BaOTeZn (P6_3mc), electrons as charge carriers / r2SCAN+SOC / maximum power factor divided by relaxation time at room temperature with a Seebeck coefficient magnitude of at least 100 μV/K: 15 ×10¹⁰ W/(m K² s)